Compound & Space group & Functional & Result \\
\hline
Sn$_5$SiP$_6$ & #8 & r2SCAN+rVV10 & unit cell volume (24 atoms) 613.5 Å³ \\
YbYI5 & C2/m & r2SCAN+rVV10 & unit-cell volume 5722 Å³; number of atoms in the cell 140; volume per atom 40.87 Å³ \\
Co$_8$LiZn$_3$Ge$_4$ & #139 & PBEsol & unit-cell volume (32 atoms) 362.3 Å³ \\
rhombohedral neodymium aluminate & - & RPBE & volume of the conventional unit cell (hexagonal axes, 30 atoms) 335.1 Å³ \\
MgLa2CoCd & P4/mmm & PBEsol & cell volume V 131.7 Å³; number of atoms in the cell 5 \\
GaB$_2$NP$_2$ & #156 & HISS & unit cell volume (6 atoms) 69.29 Å³ \\
V3W2 & R-3m & r2SCAN & conventional cell volume (hexagonal axes) 214.0 Å³; number of formula units Z 3 \\
Sc$_4$ZrN$_4$ & #87 & r2SCAN & conventional cell volume (18 atoms) 232.7 Å³; volume per atom 12.93 Å³ \\
TaGeSi & I4mm & r2SCAN & unit cell volume 91.79 Å³; number of formula units Z 2 \\
Ni$_2$CuAl$_2$ & #156 & r2SCAN+rVV10 & volume of the conventional unit cell (Z = 2) 130.2 Å³ \\
C6H12Li2O12S2 & P-1 & r2SCAN+rVV10 & cell volume (34 atoms) 299.9 Å³; volume per atom 8.820 Å³ \\
Fe$_6$Be$_{27}$B$_4$ & #166 & r2SCAN & cell volume (hexagonal axes) 864.7 Å³; number of atoms in the cell 111; volume per atom 7.790 Å³ \\
K2Na2PoSe & P4/nmm & r2SCAN & cell volume V (12 atoms) 395.3 Å³ \\
Al$_2$SiO$_5$ & #63 & r2SCAN+D3(BJ) & unit cell volume (Z = 4) 292.2 Å³; volume per atom 9.131 Å³ \\
AgCrP$_2$Se$_6$ & #5 & PBE & cell volume V (20 atoms) 541.8 Å³; volume per atom 27.09 Å³ \\
HfZrTiTeS$_5$ & #1 & HSE06+D3(BJ) & unit cell volume 196.1 Å³; number of atoms in the cell 9 \\
Ag3Cl6I2Ir & C2/m & r2SCAN+rVV10 & conventional cell volume 592.1 Å³; number of formula units Z 2; volume per atom 24.67 Å³ \\
Li2PtO3 & C2/m & r2SCAN & unit cell volume 222.5 Å³; number of atoms in the cell 24 \\
TaRh3Si & P2/m & r2SCAN & cell volume (Z = 4) 282.2 Å³; volume per atom 14.11 Å³ \\
gamma-lithium metaborate & - & PBEsol & volume of the unit cell 114.4 Å³; number of atoms in the cell 16 \\
EuIr$_3$B & #227 & r2SCAN & unit cell volume (Z = 16) 1395 Å³ \\
BaPdAuGaSn & P4/nmm & r2SCAN & cell volume (10 atoms) 239.0 Å³ \\
CsBiO$_3$ & #221 & r2SCAN & unit cell volume 81.45 Å³; number of formula units Z 1; volume per atom 16.29 Å³ \\
BePdF$_6$ & #1 & r2SCAN & volume of the conventional unit cell 91.92 Å³; number of formula units Z 1 \\